DFT results

gallium(III) telluride (space group Cc) was studied in r2SCAN+rVV10, where its mean atomic volume equals 31.2 Å³/atom. Within DFT-r2SCAN, calcium bismuth indium oxide (CaBiIn₂O₆) (space group R3) is found to have an average volume of calcium atoms by Bader partitioning of 12.1 Å^3, an average volume of bismuth atoms by Bader partitioning of 16.3 Å^3, an average volume of indium atoms by Bader partitioning of 12.1 Å^3 and an average volume of oxygen atoms by Bader partitioning of 14.2 Å^3. Within r2SCAN with HSE06 band edges, Nd incorporated on the Sr sublattice in strontium titanate (space group Imma) (growth conditions giving the lowest defect formation energy) (remark: By its imaginary polar vibration the perfect crystal would distort at 0 K, and these numbers are for the undistorted form) is found to have a formation energy E_f of the defect with charge +1 for a Fermi level at the top of the valence band of -3.44 eV and a formation energy E_f of the defect with charge 0 for a Fermi level at the top of the valence band of -0.05 eV. Within r2SCAN+rVV10, osmium heptafluoride (space group P1̄) is found to have a binding energy per atom relative to free atoms (SOC included) of 3.55 eV/atom. A defect pair of C incorporated on the O sublattice and an interstitial Na atom in low quartz (silica) was studied in DFT-HSE06 (remark: C_O–Na_i(+3) may not be converged; C_O–Na_i(+2) may not be converged; the host may rearrange around C_O–Na_i(+3)), where its (3+/2+) level relative to the valence band maximum equals 0.90 eV and its (3+/2+) level's depth below the conduction band minimum equals 6.89 eV. Within DFT-r2SCAN, MgZn2(AsO4)2 (space group P21/c) is found to have a root-mean-square displacement of Mg along one axis at 298 K of 0.088 Å, a root-mean-square displacement of Zn along one axis at 298 K of 0.096 Å, a root-mean-square displacement of As along one axis at 298 K of 0.079 Å and a root-mean-square displacement of O along one axis at 298 K of 0.102 Å. PdNi₃TiZrHfAs₄ (space group Pm) was studied in DFT-r2SCAN, where its ω_p equals 0.89 eV, its root-mean-square Fermi velocity equals 1.94 ×10⁵ m/s, its ρλ equals 129 ×10⁻¹⁶ Ω m², its ω_p,min equals 0.60 eV, its maximum plasma frequency equals 1.12 eV and its figure of merit ρλ along the optimal transport axis equals 81.9 ×10⁻¹⁶ Ω m². Within DFT-PBEsol, CaMgZn2Al (space group I-4m2) is found to have a frequency of the lowest Γ-point optical mode (negative values denote imaginary frequencies) of 104.0 cm^-1, a phonon-limited basal-plane resistivity at 300 K of 10.81 μΩ·cm, a phonon-limited resistivity along the c axis at 300 K of 9.414 μΩ·cm, a dimensionless electron–phonon coupling λ_el-ph of 0.364 and an electronic MFP λ_e (T = 300 K) of 10.35 nm. Within r2SCAN+U+rVV10, mercury manganese bromide (Hg₃MnBr₈) (space group R3̄m) is found to have a magnetic moment per atom of 0.00 μ_B/atom. strontium rhodium copper antimonide (SrRhCuSb₂) (space group P4/nmm) was studied in DFT-r2SCAN, where its shear modulus equals 26.6 GPa, its elastic modulus equals 71.9 GPa, its Poisson's ratio (μ) equals 0.35, its crystal density equals 7.39 g/cm³ and its incompressibility K equals 81.8 GPa. Within r2SCAN+rVV10, ZrTaTe4 (space group C2/m) is found to have a second-order elastic constant C44 of 26.1 GPa, a second-order elastic constant C55 of 19.9 GPa, a second-order elastic constant C66 of 23.5 GPa, a second-order elastic constant C15 of -2.7 GPa, a second-order elastic constant C25 of -5.9 GPa and a second-order elastic constant C35 of -14.0 GPa. ordered In₀.₅Ga₀.₅Te (space group R3m) (temperature: 600, bands: hse06, doping: 19) was studied in Boltzmann transport with scattering in proportion to the density of states (r2SCAN's bands fitted to HSE06's, with spin-orbit coupling), where its n-type Seebeck coefficient S (10¹⁹ cm⁻³, 600 K, DOS-proportional scattering) equals -318 μV/K and its Seebeck coefficient at 600 K and a hole concentration of 10¹⁹ cm⁻³ (scattering rate proportional to the DOS) equals 178 μV/K. Within DFT-r2SCAN, Th₂Ag intermetallic (space group I4/mcm) is found to have an E_form of -0.06 eV/atom. Within r2SCAN+rVV10 and HSE06, rubidium manganese phosphide (RbMnP) (space group P4/nmm) is found to have an ε(0) of 9.5. BiSeI (space group C2/m) was studied in r2SCAN+D3(BJ), where its frequency of the lowest Γ-point optical mode (negative values denote imaginary frequencies) equals 38.61 cm^-1. A B vacancy in BiScB₂O₆ (space group R3̄) (growth conditions giving the lowest defect formation energy) was studied in r2SCAN with HSE06 band edges (remark: further charges may be stable), where its defect formation energy at mid-gap equals 1.08 eV. Within r2SCAN with spin–orbit coupling, holes in Au2AsP2 (space group C2/m) (remark: The undoped crystal's own electrons and holes change the coefficient by 10 μV/K or more up to 10²⁰ per cm³ at 300 K, up to 10²⁰ at 600 K and up to 10²⁰ at 900 K, and the second set's often at heavier doping and lower temperature too. Those values, of which some even have their sign reversed, hang on the overlap, and on giving electrons and holes the same relaxation time. r2SCAN can close a real gap. HSE06 gives these bands no gap) is found to have a maximum power factor divided by relaxation time at 900 K with a Seebeck coefficient magnitude of at least 100 μV/K of 31 ×10¹⁰ W/(m K² s). Within r2SCAN+rVV10, TaO₂ (100) (P4₂/mnm) on top of ZnS (0001)A (P6₃mc) [4H polytype] is found to have a minimum interfacial distance of 1.97 Å and a dipole potential step across the interface of 0.08 eV. cesium rubidium bismuth telluride (Cs₂RbBiTe₃) (space group P2₁3) was studied in r2SCAN+rVV10, where its crystal density equals 4.72 g/cm³, its decomposition energy (negative if stable) equals -3 meV atom⁻¹ and its atomization energy per atom equals 2.76 eV/atom. Sr4AsNTe (space group Cmcm) was studied in r2SCAN+rVV10 and r2SCAN, where its strongest infrared line wavenumber equals 344 cm^-1, its IR intensity of the most intense mode equals 1275 km/mol, its combined IR intensity of all vibrational modes equals 4751 km/mol and its maximum polar-mode LO frequency ω_LO equals 410 cm^-1. Li2CaPbBr6 (space group R3) was studied in DFT-r2SCAN (remark: without LO-TO splitting), where its maximum zone-center phonon frequency (no LO-TO splitting) equals 236 cm^-1. Within r2SCAN+rVV10, TiZn₃Ge₂O₉ (space group P3̄) is found to have a magnetic moment per atom of 0.00 μ_B/atom. Within DFT-r2SCAN, barium zinc fluoride (BaZnF₆) (space group R3̄m) is found to have an energy separation to the next valence band of the same spin of 0.13 eV. F incorporated on the O sublattice in ilmenite-type SnTiO₃ (space group R3̄) was studied in r2SCAN+rVV10 with HSE06 band edges (remark: further charges may be stable), where its zero-phonon line energy E_ZPL for capture of a hole by the defect with charge 0 equals 1.24 eV, its reorganization energy for hole capture by the q = 0 defect equals 0.70 eV, its mean phonon energy E_ph for capture of a hole by the 0 charge state equals 68 meV, its lower-bound estimate of the Huang–Rhys parameter S for hole trapping in charge state 0 equals 10.3 and its classical barrier ΔE_b for non-radiative hole capture in the 0 charge state equals 0.10 eV.